Calculated properties

Within r2SCAN+rVV10, Cs2NiAs2 [Cmcm, no. 63] is found to have an electrons per atom (filled shells, As 4p) of 4.0 and a band centre from the valence band top (filled shells, As 4p) of -2.79 eV.
Within DFT (r2SCAN), TaIrAu [Imm2] is found to have an electrons per atom (filled shells, Ta 5d) of 4.0, a band centre from the Fermi level (filled shells, Ta 5d) of -3.20 eV, an electrons per atom (filled shells, Ir 5d) of 8.0, a band centre from the Fermi level (filled shells, Ir 5d) of -3.07 eV, an electrons per atom (filled shells, Au 5d) of 9.5 and a band centre from the Fermi level (filled shells, Au 5d) of -5.52 eV.
RaInIO6 [P312] was studied in DFT (r2SCAN), where its electrons per atom (filled shells, O 2p) equals 5.0 and its band centre from the valence band top (filled shells, O 2p) equals -2.01 eV.
Within DFT (r2SCAN), Ba2Ag3Zn [Fmmm, no. 69] is found to have an electrons per atom (filled shells, Ba 5p) of 6.0, a band centre from the Fermi level (filled shells, Ba 5p) of -14.20 eV, an electrons per atom (filled shells, Ag 4d) of 9.9, a band centre from the Fermi level (filled shells, Ag 4d) of -5.01 eV, an electrons per atom (filled shells, Zn 3d) of 10 and a band centre from the Fermi level (filled shells, Zn 3d) of -7.58 eV.
monoclinic silicon diphosphate was studied in DFT (r2SCAN), where its electrons per atom (filled shells, Si 3p) equals 1.0, its band centre from the valence band top (filled shells, Si 3p) equals -7.13 eV, its electrons per atom (filled shells, P 3p) equals 1.1, its band centre from the valence band top (filled shells, P 3p) equals -5.99 eV, its electrons per atom (filled shells, O 2p) equals 5.1 and its band centre from the valence band top (filled shells, O 2p) equals -3.24 eV.
Mn2Fe3Sn(PO4)6 [P1, no. 1] was studied in r2SCAN+U, where its electrons per atom (filled shells, Sn 5p) equals 0.9, its band centre from the Fermi level (filled shells, Sn 5p) equals -6.50 eV, its electrons per atom (filled shells, P 3p) equals 1.0, its band centre from the Fermi level (filled shells, P 3p) equals -5.63 eV, its electrons per atom (filled shells, O 2p) equals 5.1 and its band centre from the Fermi level (filled shells, O 2p) equals -3.44 eV.
YGe [Cmcm, no. 63] was studied in DFT (r2SCAN), where its electrons per atom (filled shells, Y 4d) equals 2.1, its band centre from the Fermi level (filled shells, Y 4d) equals -2.17 eV, its electrons per atom (filled shells, Ge 4s) equals 1.3, its band centre from the Fermi level (filled shells, Ge 4s) equals -8.77 eV, its electrons per atom (filled shells, Ge 4p) equals 2.9 and its band centre from the Fermi level (filled shells, Ge 4p) equals -2.80 eV.
RbYCu2Sb2 [P-3m1] was studied in r2SCAN+rVV10, where its electrons per atom (filled shells, Rb 4p) equals 6.0, its band centre from the Fermi level (filled shells, Rb 4p) equals -12.34 eV, its electrons per atom (filled shells, Y 4d) equals 2.1, its band centre from the Fermi level (filled shells, Y 4d) equals -2.96 eV, its electrons per atom (filled shells, Cu 3d) equals 9.8 and its band centre from the Fermi level (filled shells, Cu 3d) equals -3.25 eV.
RbLiPdCl6 [P312] was studied in r2SCAN+rVV10, where its electrons per atom (filled shells, Rb 4p) equals 6.0, its band centre from the valence band top (filled shells, Rb 4p) equals -8.63 eV, its electrons per atom (filled shells, Pd 4d) equals 8.2, its band centre from the valence band top (filled shells, Pd 4d) equals -3.39 eV, its electrons per atom (filled shells, Cl 3p) equals 5.4 and its band centre from the valence band top (filled shells, Cl 3p) equals -1.38 eV.
post-perovskite sodium nickel trifluoride was studied in r2SCAN+U, where its electrons per atom (filled shells, Ni 3d) equals 8.2, its band centre from the valence band top (filled shells, Ni 3d) equals -1.61 eV, its electrons per atom (filled shells, F 2p) equals 5.8 and its band centre from the valence band top (filled shells, F 2p) equals -2.83 eV.
Within DFT (r2SCAN), La6CoAg2N [P21/c, no. 14] is found to have an electrons per atom (filled shells, Ag 4d) of 9.7, a band centre from the Fermi level (filled shells, Ag 4d) of -5.15 eV, an electrons per atom (filled shells, N 2p) of 3.9 and a band centre from the Fermi level (filled shells, N 2p) of -3.11 eV.
Sr2AuGa3Al4 [P-4m2, no. 115] was studied in DFT (r2SCAN), where its electrons per atom (filled shells, Au 5d) equals 9.6, its band centre from the Fermi level (filled shells, Au 5d) equals -5.33 eV, its electrons per atom (filled shells, Ga 4s) equals 1.1, its band centre from the Fermi level (filled shells, Ga 4s) equals -6.79 eV, its electrons per atom (filled shells, Ga 4p) equals 2.6 and its band centre from the Fermi level (filled shells, Ga 4p) equals -2.96 eV.